DFT results

r²SCAN+rVV10 gives BaPtAs [P-6m2] a cell volume of 76.95 Å³, a number of atoms in the cell of 3 and a volume per atom of 25.65 Å³. PBEsol gives In2S2Se [Imm2] a unit cell volume of 265.9 Å³ and a number of formula units Z of 2. LAK predicts that Pd2PtZn2O8 [C2/m] has a volume of the unit cell (Z = 2) of 306.8 Å³. PET-OMAD-S (machine-learned potential) gives rock-salt TiC [Fm-3m] a unit cell volume (8 atoms) of 79.12 Å³.